DFT results

Compound, Space group, Functional, Result
ordered Sn0.25Si0.75, "Pmma, orthorhombic", GGA-PBE, cell volume (8 atoms) 190.1 Å³
In3AlAs4, "Pmm2, orthorhombic", r2SCANh, conventional cell volume 213.8 Å³; number of formula units Z 1